Calculations on Ge1 Mg8 Pt2 (C2/m, #12) with r2SCAN yield an energy above the convex hull of 53 meV/atom, a cohesive energy per atom of 3.12 eV/atom, an electronic density of states at the Fermi level N(E_F) of 0.30 per eV per atom, a bare Sommerfeld coefficient of 7.8 mJ/(mol K²), a ρ of 5.18 g/cc and an E_form (SOC) of -0.481 eV/atom.
Calculations on F8 In1 Np2 (C2/m, #12) with r2SCAN yield an energy above the convex hull of 82 meV/atom, a cohesive energy per atom of 5.32 eV/atom, an electronic density of states at the Fermi level N(E_F) of 0.77 per eV per atom, a bare Sommerfeld coefficient of 20.0 mJ/(mol K²), a ρ of 7.07 g/cc and an E_form (SOC) of -3.645 eV/atom.
With r2SCAN, we obtain for B2 Ru5 Ti1 Zr2 (P4/mbm, #127) an energy above the convex hull of 0.0 meV/atom, a cohesive energy per atom of 6.73 eV/atom, an electronic density of states at the Fermi level N(E_F) of 0.53 per eV per atom, a bare Sommerfeld coefficient of 12.6 mJ/(mol K²) and a ρ of 9.31 g/cc.
Calculations on hafnium tin carbide MAX phase (Hf2SnC) with r2SCAN yield an energy above the convex hull of 0.0 meV/atom, a cohesive energy per atom of 6.73 eV/atom, an electronic density of states at the Fermi level N(E_F) of 0.37 per eV per atom, a bare Sommerfeld coefficient of 3.52 mJ/(mol K²), a ρ of 11.69 g/cc and an E_form (SOC) of -0.834 eV/atom. Measurements on it find a density of 11.8 g/cm³.
With r2SCAN, we obtain for Ge10 Ir4 Tb5 (P4/mbm, #127) (remark: 4f levels left out) an energy above the convex hull of 8 meV/atom, an electronic density of states at the Fermi level N(E_F) of 0.34 per eV per atom, a bare Sommerfeld coefficient of 15.4 mJ/(mol K²), a ρ of 10.44 g/cc and an E_form (SOC) of -0.848 eV/atom.
Calculations on Au10 Mg1 (C2/m, #12) with r2SCAN yield an energy above the convex hull of 0.0 meV/atom, a cohesive energy per atom of 3.42 eV/atom, an electronic density of states at the Fermi level N(E_F) of 0.26 per eV per atom, a bare Sommerfeld coefficient of 6.8 mJ/(mol K²), a ρ of 17.25 g/cc and an E_form (SOC) of -0.156 eV/atom.
Calculations on Cu1 Ga2 Mn1 Pt4 (P4/mmm, #123) with r2SCAN yield an energy above the convex hull of 53 meV/atom, a cohesive energy per atom of 5.01 eV/atom, an electronic density of states at the Fermi level N(E_F) of 0.31 per eV per atom, a bare Sommerfeld coefficient of 5.76 mJ/(mol K²), a ρ of 15 g/cc and an E_form (SOC) of -0.542 eV/atom.
Calculations on B2 C5 Pr5 (P4/ncc, #130) with r2SCAN yield an energy above the convex hull of 9 meV/atom, an electronic density of states at the Fermi level N(E_F) of 0.32 per eV per atom, a bare Sommerfeld coefficient of 9.1 mJ/(mol K²) and a ρ of 6.24 g/cc.
With r2SCAN, we obtain for Al1 Pt1 Ru1 Zn1 (F-43m, #216) an energy above the convex hull of 28 meV/atom, a cohesive energy per atom of 4.94 eV/atom, an electronic density of states at the Fermi level N(E_F) of 0.27 per eV per atom, a bare Sommerfeld coefficient of 2.56 mJ/(mol K²), a ρ of 11.88 g/cc and an E_form (SOC) of -0.666 eV/atom.
With r2SCAN, we obtain for Mg1 Pd2 Si1 (Pnma, #62) an energy above the convex hull of 15 meV/atom, a cohesive energy per atom of 4.32 eV/atom, an electronic density of states at the Fermi level N(E_F) of 0.37 per eV per atom, a bare Sommerfeld coefficient of 3.48 mJ/(mol K²) and a ρ of 7.05 g/cc.
With r2SCAN, we obtain for Bi1 N1 Ti6 (R-3m, #166) an energy above the convex hull of 74 meV/atom, a cohesive energy per atom of 4.96 eV/atom, an electronic density of states at the Fermi level N(E_F) of 0.68 per eV per atom, a bare Sommerfeld coefficient of 12.88 mJ/(mol K²), a ρ of 6.45 g/cc and an E_form (SOC) of -0.552 eV/atom.
With r2SCAN, we obtain for Al2 Ir1 Mn1 (I4/mmm, #139) an energy above the convex hull of 29 meV/atom, a cohesive energy per atom of 5.10 eV/atom, an electronic density of states at the Fermi level N(E_F) of 0.32 per eV per atom, a bare Sommerfeld coefficient of 2.96 mJ/(mol K²), a ρ of 9.14 g/cc and an E_form (SOC) of -0.704 eV/atom.
Calculations on Au2 Bi1 Dy5 (I4/mcm, #140) with r2SCAN (remark: 4f levels left out) yield an energy above the convex hull of 11 meV/atom, an electronic density of states at the Fermi level N(E_F) of 0.79 per eV per atom, a bare Sommerfeld coefficient of 14.80 mJ/(mol K²), a ρ of 11 g/cc and an E_form (SOC) of -0.815 eV/atom.
Calculations on C3 Sc2 Sn3 Ta4 (C2/c, #15) with r2SCAN yield an energy above the convex hull of 60 meV/atom, a cohesive energy per atom of 6.63 eV/atom, an electronic density of states at the Fermi level N(E_F) of 0.41 per eV per atom, a bare Sommerfeld coefficient of 11.6 mJ/(mol K²), a ρ of 10.35 g/cc and an E_form (SOC) of -0.592 eV/atom.
With r2SCAN, we obtain for Ba5 Ga4 (C2/m, #12) an energy above the convex hull of 26 meV/atom, a cohesive energy per atom of 2.81 eV/atom, an electronic density of states at the Fermi level N(E_F) of 0.51 per eV per atom, a bare Sommerfeld coefficient of 10.89 mJ/(mol K²) and a ρ of 5.06 g/cc.
Calculations on TiV4Fe (C2/m) with r2SCAN yield an energy above the convex hull of 61 meV/atom, a cohesive energy per atom of 4.69 eV/atom, an electronic density of states at the Fermi level N(E_F) of 0.76 per eV per atom, a bare Sommerfeld coefficient of 10.74 mJ/(mol K²) and a ρ of 6.24 g/cc.
Calculations on Ru2ZnSb (Fm-3m) with r2SCAN yield an energy above the convex hull of 50 meV/atom, a cohesive energy per atom of 4.28 eV/atom, an electronic density of states at the Fermi level N(E_F) of 0.30 per eV per atom, a bare Sommerfeld coefficient of 2.88 mJ/(mol K²), a ρ of 10.93 g/cc and an E_form (SOC) of -0.119 eV/atom.
With r2SCAN, we obtain for MgGaF6 (Fm-3m) an energy above the convex hull of 138 meV/atom, a cohesive energy per atom of 3.99 eV/atom, an electronic density of states at the Fermi level N(E_F) of 0.67 per eV per atom, a bare Sommerfeld coefficient of 12.64 mJ/(mol K²) and a ρ of 3.05 g/cc.
Calculations on P1 Sc2 Si1 (Cmcm, #63) with r2SCAN yield an energy above the convex hull of 16 meV/atom, a cohesive energy per atom of 5.29 eV/atom, an electronic density of states at the Fermi level N(E_F) of 0.31 per eV per atom, a bare Sommerfeld coefficient of 2.92 mJ/(mol K²) and a ρ of 3.33 g/cc.
With r2SCAN, we obtain for YNiAl4Ge2 (R-3m) an energy above the convex hull of 0.0 meV/atom, a cohesive energy per atom of 4.42 eV/atom, an electronic density of states at the Fermi level N(E_F) of 0.15 per eV per atom, a bare Sommerfeld coefficient of 2.88 mJ/(mol K²) and a ρ of 4.51 g/cc.
Calculations on Al1 Pd4 Zn5 (C2/m, #12) with r2SCAN yield an energy above the convex hull of 48 meV/atom, a cohesive energy per atom of 3.26 eV/atom, an electronic density of states at the Fermi level N(E_F) of 0.28 per eV per atom, a bare Sommerfeld coefficient of 6.5 mJ/(mol K²) and a ρ of 9.23 g/cc.
Calculations on Au10 Ba1 La1 (Pmmm, #47) with r2SCAN yield an energy above the convex hull of 37 meV/atom, a cohesive energy per atom of 3.83 eV/atom, an electronic density of states at the Fermi level N(E_F) of 0.46 per eV per atom, a bare Sommerfeld coefficient of 13.2 mJ/(mol K²), a ρ of 14.35 g/cc and an E_form (SOC) of -0.498 eV/atom.
Calculations on Dy1 Ga3 Ru1 (Pm-3m, #221) with r2SCAN yield an energy above the convex hull of 3 meV/atom, an electronic density of states at the Fermi level N(E_F) of 0.33 per eV per atom, a bare Sommerfeld coefficient of 3.90 mJ/(mol K²) and a ρ of 9.09 g/cc.
Calculations on C1 La6 Zn2 (P21/c, #14) with r2SCAN yield an energy above the convex hull of 32 meV/atom, a cohesive energy per atom of 4.00 eV/atom, an electronic density of states at the Fermi level N(E_F) of 0.76 per eV per atom, a bare Sommerfeld coefficient of 16.20 mJ/(mol K²) and a ρ of 6.00 g/cc.